Crystal, Symmetry, Method, Formation energy per atom [eV atom⁻¹]
orthorhombic MgAlVO4 (magnesium aluminum vanadium oxide), Imma, r2SCAN+U, -2.99